{"formula": "Ag2SnS2Se", "sg": "Cmc2_1", "case": "(100) surface, 12.2 Å film", "xc": "r2SCAN", "surface EA [eV]": 4.38}
{"formula": "Ba2In5P5", "sg": "Pnma", "case": "(001) surface, terminated by InP over In and P, from the bulk band edges", "xc": "HSE06", "surface EA [eV]": 3.50}
{"formula": "BaAgBiS3", "sg": "P21/m", "case": "(100) surface, 8.2 Å film", "xc": "HSE06", "surface EA [eV]": 4.48}
{"formula": "Sr2CaO3", "sg": "P-3m1", "case": "(10-10) surface, 9.2 Å film", "xc": "HSE06", "surface EA [eV]": 1.82}